LiAcTh₂N₄ in Cmcm by r2SCAN -> unit-cell volume 528.6 Å³, number of formula units Z 4
BaYPt4 in F-43m by PBEsol -> unit-cell volume 463.3 Å³, number of formula units Z 4
Zr₂IrAuSn₂ in R3m by PET-MAD-S 1.6+D3(BJ) (machine-learned potential) -> unit-cell volume (hexagonal axes) 390.4 Å³, number of formula units Z 3
wurtzite InN by r2SCAN -> unit-cell volume (Z = 2) 62.56 Å³
CsZnGaS₃ in Amm2 by r2SCAN -> unit-cell volume 1201 Å³, number of atoms in the cell 48
PbCu₂MnCl₈ in P-1 by r²SCAN+U+rVV10 -> unit-cell volume (12 atoms) 284.8 Å³
CaMnF₆ in P312 by HSE06 -> unit-cell volume 111.1 Å³, number of atoms in the cell 8, volume per atom 13.89 Å³
tetragonal BaMoO₄ by r2SCAN -> unit-cell volume (24 atoms) 402.7 Å³
monoclinic NaOH in P2₁/m by PBE+D3(BJ) -> unit-cell volume 61.13 Å³, number of formula units Z 2
CsRb₄Au₅ in I4/m by PBE -> unit-cell volume 929.6 Å³, number of formula units Z 2
CaGeO₃ in R-3 by TM -> unit-cell volume (hexagonal axes, 30 atoms) 352.2 Å³, volume per atom 11.74 Å³
corundum-type Mg₄Nb₂O₉ by MACE-MPA-0 (machine-learned potential) -> unit-cell volume 338.5 Å³, number of formula units Z 2
BaCl₂ in R-3m by r²SCAN+rVV10 -> unit-cell volume (hexagonal axes, 27 atoms) 1117 Å³
Na₂Pb₂Se₃ in C2/m by PET-OMat-S (machine-learned potential) -> unit-cell volume 470.8 Å³, number of formula units Z 2, volume per atom 33.63 Å³
Ba₂SrZrTi₂O₉ in Cmmm by MACE-MPA-0 (machine-learned potential) -> unit-cell volume 408.5 Å³, number of atoms in the cell 30
Ti2Ta5 in I4/mmm by GAM -> unit-cell volume 252.9 Å³, number of atoms in the cell 14
CeFe2Ga3 in P6/mmm by PBEsol (remark: doubtful) -> unit-cell volume (6 atoms) 94.11 Å³
La₂TeS₂ in P-3m1 by r²SCAN+rVV10 -> unit-cell volume 150.6 Å³, number of formula units Z 1
In₂BiSb in P-4m2 by PET-OMAD-S (machine-learned potential) -> unit-cell volume 144.9 Å³, number of atoms in the cell 4
Pb₄Te₄SeS in P2/m by LDA -> unit-cell volume 290.9 Å³, number of formula units Z 1, volume per atom 29.09 Å³
Pd3TeSSe4 in P3m1 by LDA -> unit-cell volume 170.5 Å³, number of formula units Z 1
Ni₅Al₄Si in P4/mmm by HSE06 -> unit-cell volume (10 atoms) 115.6 Å³
Sn4Ge3PbSi2 in R3m by rev-vdW-DF2 -> unit-cell volume (hexagonal axes) 908.3 Å³, number of atoms in the cell 30
LuAlO₃ in Ia-3 by HSE06 -> unit-cell volume 1805 Å³, number of atoms in the cell 160
Ba₃In₂O₅F₂ in I4/mmm by r2SCAN -> unit-cell volume (Z = 2) 401.0 Å³
MgAg₂TeSe₄ in Imma by PBEsol -> unit-cell volume (Z = 4) 690.7 Å³, volume per atom 21.58 Å³
Sc2Mg2Hf in I4/mmm by r2SCAN -> unit-cell volume (Z = 2) 230.8 Å³
hexagonal close-packed Os by r2SCAN -> unit-cell volume (2 atoms) 28.02 Å³, volume per atom 14.01 Å³
Rb₂ScU₂S₆ in C2/m by r²SCAN+rVV10 -> unit-cell volume (Z = 2) 635.6 Å³
Sc₈Ge₂N₂Se₃S in C2/m by PBEsol -> unit-cell volume 556.3 Å³, number of formula units Z 2, volume per atom 17.39 Å³
RuIr₃Si₈ in C2/m by PBE -> unit-cell volume 372.5 Å³, number of atoms in the cell 24, volume per atom 15.52 Å³
Ti₅Cu in P4/mmm by PBEsol -> unit-cell volume 94.36 Å³, number of formula units Z 1, volume per atom 15.73 Å³